Computed values

We ran r²SCAN+rVV10 on K$_{3}$TlNp$_{2}$Se$_{6}$ (C2/m) and found that its cell volume V is 732.5 Å³ and its number of formula units Z is 2.